Simulation summary

ordered InGa0.5Al0.5O3 in No. 187 / r²SCAN+rVV10 / theoretical smallest valence-to-conduction band gap at the same k-point 2.742 eV
CdAlSbTe in No. 160 / GW (G0W0@r²SCAN) / theoretical smallest valence-to-conduction band gap at the same k-point 1.922 eV
Cu2ZnSnS4 in I-42m, +1.5% uniaxial strain along [100] / r²SCAN0 / theoretical smallest valence-to-conduction band gap at the same k-point 1.984 eV
ilmenite-type zinc metatitanate, +2.4% biaxial strain in the (0001) plane / HSE / theoretical smallest valence-to-conduction band gap at the same k-point 4.737 eV; vs measured: unstrained ZnTiO3 (R-3): band gap 3.1 eV
C3IN in No. 11 / HSE06+D3 / theoretical smallest valence-to-conduction band gap at the same k-point 4.403 eV
PdS2Cl6 in No. 2, at 1 GPa / HSE06+D3 / theoretical smallest valence-to-conduction band gap at the same k-point 3.011 eV
ordered Mg0.2Zn0.8Se in No. 119, -4.5% biaxial strain in the (001) plane / HISS / theoretical smallest valence-to-conduction band gap at the same k-point 3.066 eV
ordered LiBeP0.5Sb0.5 in No. 99 / PBEsol+D3 / theoretical smallest valence-to-conduction band gap at the same k-point 0.943 eV
Li3PSe4 in Pmn21, -2.4% biaxial strain in the (010) plane / HSE / theoretical smallest valence-to-conduction band gap at the same k-point 2.937 eV / strain-induced change in total energy 3.523 meV atom⁻¹ / mean in-plane stress σ∥ (positive = tensile) -1.016 GPa
CdAlF5 in No. 71 / HSE / theoretical smallest valence-to-conduction band gap at the same k-point 7.090 eV
TlH2N in No. 11, +1.5% biaxial strain in the (001) plane, other dimensions held / r²SCAN+rVV10 (remark: doubtful: a control may not isolate what it is meant to, or may not be quite as described) / theoretical smallest valence-to-conduction band gap at the same k-point 1.368 eV
Y4Bi2Se9 in No. 2 / evGW0@PBEsol / theoretical smallest valence-to-conduction band gap at the same k-point 2.761 eV